{"formula": "TlTe2", "sg": "#164", "xc": "GGA-PBEsol", "net magnetic moment [μB/formula unit]": 0.00}
{"formula": "Rb3TlO3", "sg": "P-1", "xc": "GGA-PBE", "net moment m per formula unit [μ_B]": 0.00}
{"formula": "Li3Nb2O6", "sg": "#155", "xc": "r²SCAN", "total magnetic moment per formula unit [μB]": 1.0}
{"formula": "CsMnCl2F", "sg": "#160", "xc": "r²SCAN+rVV10", "total spin moment [μB/formula unit]": 0.00}
{"formula": "Te3Se3", "sg": "R-3", "xc": "r²SCAN+rVV10", "total spin moment [μB per formula unit]": 0.00}
{"formula": "Sc2Tc3Ni", "sg": "#194", "xc": "r²SCAN", "total magnetic moment per formula unit [μB]": 0.49}
{"formula": "HfTa4As4", "sg": "#87", "xc": "r²SCAN", "net moment [μB/formula unit]": 0.00}
{"formula": "pyrochlore Yb2Ti2O7", "xc": "revTPSS", "net moment [μB/formula unit]": 2.00}
{"formula": "PbY2IrO8", "sg": "#65", "xc": "r²SCAN", "magnetic moment per formula unit [μB]": 1.00}
{"formula": "ReF3", "sg": "#221", "xc": "r²SCAN+rVV10", "net magnetic moment [μB per formula unit]": 2.0}
{"formula": "NaTl2MnCl6", "sg": "#87", "xc": "r²SCAN+U+rVV10", "net moment m per formula unit [μ_B]": 4.0}
{"formula": "LaGa2P3", "sg": "Pmc21", "xc": "r²SCAN+rVV10", "net moment per formula unit [μB]": 0.00}
{"formula": "In2Si2O7", "sg": "C2/m", "xc": "r²SCAN", "net moment per formula unit [μB]": 0.00}
{"formula": "Co2IrBr8", "sg": "#2", "xc": "r²SCAN+U+rVV10", "net moment [μB/formula unit]": 1.00}
{"formula": "La2RuAlO6", "sg": "#148", "xc": "r²SCAN+SOC", "remark": "other calculations of this phase find no net moment", "net magnetic moment [μB per formula unit]": 0.98}
{"formula": "MnZnSi", "sg": "#129", "xc": "r²SCAN-L", "remark": "not the ground state", "magnetic moment per formula unit [μB]": 1.88}
{"formula": "BaMg2Co", "sg": "#63", "xc": "LDA (VWN)", "magnetic moment per formula unit [μB]": 0.00}
{"formula": "Na2Ga3N3", "sg": "#156", "xc": "r²SCAN", "magnetic moment [μB per formula unit]": 0.00}
{"formula": "HfZrTi2Mn2Ru2", "sg": "#115", "xc": "rVV10", "remark": "another spin order may be lower", "magnetic moment [μB/formula unit]": 0.54}
{"formula": "Sr21In8Pb7", "sg": "#225", "xc": "r²SCAN", "total magnetic moment [μB/formula unit]": 1.09}
{"formula": "Pr2Cu2Ag", "sg": "#65", "xc": "r²SCAN", "remark": "4f moments left out", "magnetic moment [μB per formula unit]": 0.00}
{"formula": "SrCaCuO2I2", "sg": "#63", "xc": "r²SCAN+U+rVV10", "magnetic moment [μB per formula unit]": 0.00}
{"formula": "HfRe", "sg": "Pm-3m", "xc": "r²SCAN", "magnetic moment [μB per formula unit]": 0.00}
{"formula": "DyMg5", "sg": "P21/m", "xc": "GGA-PBE", "remark": "4f moments left out", "total spin moment [μB per formula unit]": 0.00}
{"formula": "GdMg4CuAg4", "sg": "P4/m", "xc": "r²SCAN", "magnetic moment per formula unit [μB]": 7.86}
{"formula": "Eu2Pt2O7 pyrochlore", "xc": "r²SCAN", "total spin moment [μB/formula unit]": 12.00}
{"formula": "Sc10As3Se3", "sg": "#189", "xc": "r²SCAN", "magnetic moment [μB/formula unit]": 0.00}
{"formula": "VPt3", "sg": "#221", "xc": "PBEsol+SOC", "total magnetic moment [μB/formula unit]": 1.26}
{"formula": "KAgVO3", "sg": "#63", "xc": "r²SCAN", "remark": "another spin order may be lower", "magnetic moment [μB/formula unit]": 1.00}
{"formula": "ScTaB3", "sg": "Cmcm", "xc": "r²SCAN", "magnetic moment [μB/formula unit]": 0.00}
{"formula": "YCoNi4", "sg": "#65", "xc": "GGA-PBE", "net magnetic moment [μB/formula unit]": 2.64}
{"formula": "VAuSb", "sg": "#129", "xc": "r²SCAN+rVV10", "net moment m per formula unit [μ_B]": 0.00}